First-principles data

When cubic WMnFe₄ [F4̄3m] is calculated with r2SCAN meta-GGA, the optical dielectric constant (real part, 633 nm) is 2.9 and the ε″(633 nm) is 35.